## CuAlO2 (P3m1)
AM05 results
conventional cell volume (Z = 1): 43.89 Å³

## Zn3SSe2 (P3m1)
M06-SX results
conventional cell volume (Z = 1): 129.7 Å³